Simulation summary

[r²SCAN] CaPd2Zn4 (space group P42/mnm): volume of the conventional unit cell (Z = 2) = 235.2 Å³